DFT results

| crystal | space group | functional | result |
|---|---|---|---|
| magnesite (MgCO<sub>3</sub>) | R-3c, #167 | PBEsol | unit-cell volume (hexagonal axes, Z = 6) 279.9 Å³ |
| CaMgCo<sub>2</sub>Al<sub>8</sub> | Cmmm, #65 | PBE | volume of the unit cell (24 atoms) 428.0 Å³ |
| KCu<sub>2</sub>BN<sub>2</sub> | I4/mmm, #139 | PET-OMAD-S (machine-learned potential) | unit cell volume 138.8 Å³; number of atoms in the cell 12; volume per atom 11.57 Å³ |
| NaLi<sub>5</sub> | P-3m1, #164 | PET-MAD-S 1.6 (machine-learned potential) | unit cell volume 143.9 Å³; number of formula units Z 1 |
| LaYInZn | F-43m, #216 | MACE-MPA-0 (machine-learned potential) | cell volume (16 atoms) 433.2 Å³; volume per atom 27.07 Å³ |
| TlMgSbBr6 | P312 | HSE06 | volume of the unit cell (9 atoms) 324.5 Å³ |
| Ni<sub>6</sub>ZnGa<sub>5</sub> | P-6m2, #187 | r²SCAN | unit cell volume 166.3 Å³; number of atoms in the cell 12; volume per atom 13.86 Å³ |
| Cd<sub>7</sub>HgS<sub>8</sub> | P3m1, #156 | r²SCAN | conventional cell volume 407.7 Å³; number of formula units Z 1; volume per atom 25.48 Å³ |
| In<sub>6</sub>Ga<sub>4</sub>As<sub>5</sub>P<sub>3</sub>Sb<sub>2</sub> | Cm, #8 | r²SCAN | volume of the conventional unit cell 1064 Å³; number of atoms in the cell 40; volume per atom 26.61 Å³ |
| Sc<sub>4</sub>Zn<sub>3</sub>Si | R-3m, #166 | PBEsol | volume of the unit cell (hexagonal axes, 24 atoms) 423.3 Å³; volume per atom 17.64 Å³ |
| MoPt<sub>4</sub> | I4/m, #87 | PET-OMat-S (machine-learned potential) | conventional cell volume 154.6 Å³; number of formula units Z 2; volume per atom 15.46 Å³ |
| LaPt<sub>5</sub>Al<sub>2</sub> | I4/mmm, #139 | HSE06 | unit cell volume 264.2 Å³; number of atoms in the cell 16 |
| PtPdCd$_{2}$Sm$_{4}$O$_{12}$ | P2$_{1}$/c | r²SCAN | unit cell volume 516.0 Å³; number of formula units Z 2 |
| wurtzite InN | P63mc | PBEsol | conventional cell volume (Z = 2) 61.99 Å³ |
| Na<sub>3</sub>VS<sub>4</sub> | I-43m, #217 | PBE | unit cell volume (Z = 2) 356.5 Å³ |
| PbSnCl4 | P4/nmm | rVV10 | unit cell volume (Z = 2) 321.0 Å³; volume per atom 26.75 Å³ |
| GaBP<sub>2</sub> | R3m, #160 | PBEsol | conventional cell volume (hexagonal axes) 187.5 Å³; number of atoms in the cell 12 |
| GaAlSb<sub>2</sub> | P-4m2, #115 | PBEsol | cell volume V 115.8 Å³; number of formula units Z 1 |
| TmTaO4 | P2/c | r²SCAN | conventional cell volume (Z = 2) 142.1 Å³ |
| α-Si<sub>3</sub>N<sub>4</sub> | - | PET-OMAD-S (machine-learned potential) | cell volume V 295.1 Å³; number of atoms in the cell 28 |
| LiMgIrSn | F-43m, #216 | r²SCAN | unit-cell volume (Z = 4) 259.0 Å³ |
| PdBe<sub>5</sub> | F-43m, #216 | r²SCAN | unit-cell volume 213.4 Å³; number of formula units Z 4 |
| LiAg<sub>2</sub>AuBr<sub>6</sub> | P1, #1 | r²SCAN+rVV10 | cell volume V 266.1 Å³; number of formula units Z 1; volume per atom 26.61 Å³ |
| SrRu2Ge2B | P4/mmm | r²SCAN | conventional cell volume (Z = 1) 99.24 Å³ |
| GdZnSi | P-6m2, #187 | MACE-MPA-0 (machine-learned potential) | cell volume V 60.18 Å³; number of atoms in the cell 3 |
| L21 Ru<sub>2</sub>TiSi | - | revTPSS | conventional cell volume (16 atoms) 210.1 Å³ |
| Zr<sub>4</sub>MoNi | F-43m, #216 | r²SCAN | unit cell volume (Z = 16) 1908 Å³ |
| FeGa(AsO<sub>4</sub>)<sub>2</sub> | C2, #5 | r²SCAN+U | cell volume (Z = 2) 368.9 Å³; volume per atom 15.37 Å³ |
| Bi<sub>4</sub>AsO<sub>4</sub>I | C2/m, #12 | SevenNet-0 (machine-learned potential) | unit-cell volume (20 atoms) 411.2 Å³ |
| hcp Cu | P63/mmc | SCAN | cell volume (2 atoms) 22.81 Å³; volume per atom 11.40 Å³ |
| ordered Ge<sub>0.5</sub>Si<sub>0.5</sub> | C2/m, #12 | r²SCAN | volume of the conventional unit cell (24 atoms) 527.3 Å³; volume per atom 21.97 Å³ |
| In<sub>3</sub>Na<sub>5</sub>O<sub>4</sub> | C2/m, #12 | SevenNet-0 (machine-learned potential) | unit cell volume 446.2 Å³; number of atoms in the cell 24 |